We ran GGA-PBE on Zr2LaNaO6 in Cmmm and found that its calculated band gap is 2.7 eV. When ZrPdAgIn in F-43m is calculated with r2SCAN meta-GGA, the magnetic moment is 0.0 μB/atom. We ran GGA-PBEsol on the (11-20) AlGa2AsSb2 surface in P3m1 (6.4 Å film) and found that its surface energy is 0.6 J/m2. We ran GGA-PBE on CsSrCu8 in Cmcm and found that its calculated band gap is 0.0 eV.